Calculated properties

| Compound | Symmetry | Method | Result | experiment |
|---|---|---|---|---|
| titanium nitride (TiN) | P6_3/mmc, hexagonal | a learned potential, harmonic, on a structure that the potential relaxed and DFT didn't | ω_upper/ω_lower of the lowest phonon gap (MLIP, 1 if none) 1.17; zero-point vibrational energy (ZPVE) from a machine-learning interatomic potential 76.0 meV/atom; vibrational entropy at 298 K by a learned potential 28.6 J/(mol K) | TiN (B1, Fm-3m): standard entropy = 30.3 J/(mol K) (298.15 K) |
| rock-salt ScS | Fm-3m | PET-OMAD-S (machine-learned potential) | αV/3 (300 K) 10.26 ppm/K; Grüneisen parameter at 300 K 1.493; molar heat capacity at constant pressure and 300 K 45.02 J/(mol K); entropy S at T = 298.15 K 50.40 J/(mol K) | - |
| inverse Heusler Fe2CoSi | F-43m, cubic | r2SCAN, quasi-harmonic to first order, at constant pressure, with the electrons' part, if any | CP (r²SCAN, T = 300 K) 90.8 J/(mol K) | - |
| Zr5CuGe3 | P63/mcm | PET-MAD, by thermodynamic integration | uMLIP-predicted melting point 2005 K; heat of fusion by a universal potential 246.6 kJ/mol; volume change on fusion calculated with a universal interatomic potential 6.3 % | - |